First-principles data

PET-OMAD-S (machine-learned potential) gives AgAsO3 in C2/m (remark: without LO-TO splitting) a highest Γ-point phonon frequency of 704 cm^-1. PET-OMat-S+D3(BJ) (machine-learned potential) predicts that Al2SeS in R3m (remark: without LO-TO splitting) has a highest Γ-point phonon frequency of 473 cm^-1.